Simulation summary

Na₂Cr(CO₃)(SO₄) (P2₁/m); r²SCAN+U; energy above hull 136 meV/atom; density 2.66 g/cm³